First-principles data

- ilmenite-type LiAsO3 in R-3: DFT-r2SCAN specific heat c_v at 298 K 0.657 kJ/(kg K)
- orthorhombic NbNi2Cu in Pmmn: DFT-r2SCAN shear modulus μ 68.3 GPa, elastic modulus (E) 185 GPa, Poisson coefficient 0.36, crystal density 9.18 g/cm3, hydrostatic bulk modulus 213 GPa, universal elastic anisotropy index 0.93
- monoclinic YSc3In2N6 in C2: PET-OMat-S (machine-learned potential) compression modulus 174 GPa
- trigonal YZnON in P3m1: DFT-r2SCAN crystal density 5.73 g/cm3, energy relative to competing phases 66 meV/atom, cohesive energy 5.22 eV atom⁻¹
- tetragonal ZrSi3C4 in P-4m2: DFT-PBEsol average volume per atom 11.7 Å³/atom
- tetragonal Ag4S3 in I41/amd: SOGGA average DOS within approximately ±0.4 eV of the Fermi level 0.391 states/eV per atom
- orthorhombic Y2NiP in Amm2: DFT-HSE06 (remark: doubtful: it includes the strain energy of another functional's geometry) E_f -1.10 eV atom⁻¹
- tetragonal Ca5PdCu4 in P4/mmm: OFR2 average DOS within approximately ±0.2 eV of the Fermi level 0.606 states/eV per atom
- monoclinic Sr2Zn(BO3)2 in C2/m: DFT-HSE06 calculated direct band gap 5.83 eV, calculated fundamental gap including spin–orbit effects 5.83 eV
- C14 ZrOs2: DFT-r2SCAN interband part of Im ε(ω) at a photon energy of 0.5 eV 128, interband part of Im ε(ω) at a photon energy of 0.75 eV 79, interband part of Im ε(ω) at a photon energy of 1 eV 59, interband part of Im ε(ω) at a photon energy of 1.25 eV 51, interband part of Im ε(ω) at a photon energy of 1.5 eV 39, interband part of Im ε(ω) at a photon energy of 2 eV 34
- tetragonal PdSi3P4(1 0 2) surface in I-42m, top layer PdSi3P4, then PdSi3P4: DFT-r2SCAN perpendicular relaxation of the outermost palladium atoms away from the slab's central plane -0.60 angstrom
- TiS2 in R-3m, N on S's site, in the growth that favours it most: r2SCAN+rVV10 with HSE06 band edges defect formation energy ΔH_D,q (q = 0, E_F = E_V) 1.89 eV, defect formation energy ΔH_D,q (q = -1, E_F = E_V) 1.89 eV
- interface between Pd3Sn and InP(100): DFT-r2SCAN interfacial energy γ 0.20 J/m2
- Ti6CTe in R-3m: DFT-r2SCAN Drude plasma energy ħΩ_p 2.56 eV, RMS Fermi velocity 2.54 ×10⁵ m/s, electrical resistivity times electron MFP 20.4 ×10⁻¹⁶ Ω m², lowest free-carrier plasma energy 2.41 eV, maximum plasma frequency 2.85 eV, best-axis ρλ 15.7 ×10⁻¹⁶ Ω m²
- tetragonal Nb5Ni4P4 in I4/m: r2SCAN+rVV10 E_f -0.95 eV atom⁻¹
- tetragonal Ir4PtAl5 in P4/mmm: DFT-r2SCAN volume-specific absorption cross-section σ_abs/V of a small sphere in H₂O (400–700 nm) 20 μm²/μm³, volume-specific absorption cross-section σ_abs/V of a small sphere in H₂O (700–1350 nm) 5.8 μm²/μm³